DFT results

Calculations on Sc3AlC (P63/mmc) with HSE12 yield a volume of the unit cell (10 atoms) of 188.5 Å³.
Calculations on In3GaAl2As6 (P3m1) with MACE-MPA-0 (machine-learned potential) yield a volume of the unit cell of 317.6 Å³ and a number of atoms in the cell of 12.
Calculations on Al5PSb2As2 (Cm) with PET-MAD-S 1.6 (machine-learned potential) yield a volume of the unit cell (20 atoms) of 497.3 Å³.
Calculations on rocksalt YAs with GGA-PBEsol yield a volume of the unit cell of 190.1 Å³, a number of atoms in the cell of 8 and a volume per atom of 23.76 Å³.
Calculations on SrGeF6 (R-3m) with HSE yield a volume of the unit cell (hexagonal axes, Z = 3) of 304.9 Å³.
With GGA-PBE, we obtain for GdS2 (P21/c) a volume of the unit cell (Z = 4) of 249.4 Å³.
With MACE-MPA-0 (machine-learned potential), we obtain for YPd (Cmcm) a volume of the unit cell of 183.1 Å³ and a number of atoms in the cell of 8.
With r²SCAN, we obtain for Th2Pd (I4/mcm) a volume of the unit cell of 319.4 Å³, a number of formula units Z of 4 and a volume per atom of 26.62 Å³.
With r²SCAN, we obtain for β-cristobalite SiO2 (I-42d) a volume of the unit cell of 179.6 Å³ and a number of atoms in the cell of 12.
With vdW-DF, we obtain for SrNbNO2 (P4mm) a volume of the unit cell of 75.22 Å³ and a number of formula units Z of 1.
With r²SCAN, we obtain for Cd4N2Se (Cmcm) a volume of the unit cell (28 atoms) of 484.0 Å³ and a volume per atom of 17.28 Å³.
With rev-vdW-DF2, we obtain for MgCdGe2O4 (Pmm2) a volume of the unit cell of 118.4 Å³, a number of atoms in the cell of 8 and a volume per atom of 14.81 Å³.
Calculations on γ-Na2BeF4 with r2SCAN0 yield a volume of the unit cell of 337.7 Å³ and a number of atoms in the cell of 28.
Calculations on ZrNiSi (P63mc) with SOGGA yield a volume of the unit cell of 88.87 Å³ and a number of atoms in the cell of 6.
With r²SCAN, we obtain for LuCuO2 (R-3m) a volume of the unit cell (hexagonal axes) of 173.6 Å³ and a number of formula units Z of 3.
With GGA-PBEsol, we obtain for Ga2AlBAs4 (P3m1) a volume of the unit cell of 163.1 Å³ and a number of formula units Z of 1.
Calculations on Cd3Y6Al2In (Immm) with GGA-PBEsol yield a volume of the unit cell (24 atoms) of 585.7 Å³.
With SevenNet-l3i5 (machine-learned potential), we obtain for Mg3Au (P63/mmc) a volume of the unit cell (Z = 2) of 164.1 Å³.
Calculations on AuCuV2Se4 (P-6m2) with GGA-PBE yield a volume of the unit cell of 155.1 Å³ and a number of formula units Z of 1.
With LDA, we obtain for cubic GeTe (Fm-3m) a volume of the unit cell of 207.9 Å³ and a number of atoms in the cell of 8.
Calculations on covellite CuS (P63/mmc) with r²SCAN yield a volume of the unit cell (12 atoms) of 201.2 Å³.
With HSE, we obtain for HfPt6Al (P4/mmm) a volume of the unit cell (Z = 1) of 122.6 Å³.
Calculations on BiFeO3 (R3m) with PET-OMat-S (machine-learned potential) yield a volume of the unit cell (hexagonal axes, Z = 3) of 202.5 Å³ and a volume per atom of 13.50 Å³.
With PBE+D3(BJ), we obtain for WHf3S5Se3 (Pm) a volume of the unit cell (Z = 1) of 255.1 Å³ and a volume per atom of 21.26 Å³.
Calculations on LaIr2AsSi (I4mm) with GGA-PBEsol yield a volume of the unit cell of 176.1 Å³ and a number of formula units Z of 2.
With SevenNet-0+D3(BJ) (machine-learned potential), we obtain for Rb3Cl2Br (P-3m1) a volume of the unit cell (Z = 1) of 225.6 Å³.
With r²SCAN, we obtain for Cd4Zn3S5Te2 (R3m) a volume of the unit cell (hexagonal axes, 42 atoms) of 1063 Å³.
With r2SCAN+rVV10, we obtain for 1T-TiSe2 (P-3m1) a volume of the unit cell (Z = 1) of 66.15 Å³ and a volume per atom of 22.05 Å³.
With HSEsol, we obtain for Mg4BeSe2Te3 (Imm2) a volume of the unit cell (20 atoms) of 554.4 Å³.
With r²SCAN, we obtain for ScAgGa2 (Cmcm) a volume of the unit cell (Z = 4) of 284.2 Å³.
With LDA, we obtain for Pt3CdAg (P2/m) a volume of the unit cell (Z = 2) of 155.5 Å³.
With GGA-PBEsol, we obtain for SmNiRuGe2 (I-4m2) a volume of the unit cell of 170.2 Å³ and a number of atoms in the cell of 10.